With r²SCAN, we obtain for Li3AgIn4S8 (space group P-4, No. 81) a conventional cell volume (16 atoms) of 373.0 Å³.